DFT results

| Formula | Space group | Functional | Remark | Result |
|---|---|---|---|---|
| BaIn2As2 | P63/mmc | r²SCAN+rVV10 | - | occupied As 4s band center relative to the Fermi level -11.00 eV; per-atom electron population of the occupied As(4p) states 4.1; occupied As 4p band center relative to the Fermi level -2.90 eV |
| ErZn3P3 | P63/mmc | r2SCAN | 4f levels left out | energy above the hull (EAH) 0.0 meV/atom; calculated density 5.67 g/cc |